With r2SCAN, we obtain for Ag6ZnAl [P-6m2] a resistivity times mean free path along worst axis of 12.8 ×10⁻¹⁶ Ω m².